At the r²SCAN level, Ba2AlH7 (C2/c) (at 600 K) shows a median phonon MFP for thermal transport of 26 nm, a median vg of heat-carrying phonons of 2.1 km s⁻¹ and a median lifetime of the phonons responsible for heat conduction of 11 ps. At the r²SCAN level, tetragonal Ni6MnAs (P4/mmm, #123) shows a (ρλ)_max (worst transport axis) of 12.9 ×10⁻¹⁶ Ω m² and a degree of spin polarization of the current of 59 %. At the r²SCAN level, orthorhombic MgSr2S3 (Pnma, #62) shows a low-frequency dielectric constant of 11. At the r2SCAN, corrected for spin-orbit coupling level, rhombohedral Th3N4 (R-3m, #166) shows a heat of formation of -1.8 eV atom⁻¹. In experiments on it, the formation enthalpy is -1290 kJ/mol, or -1.9105 eV/atom (298 K).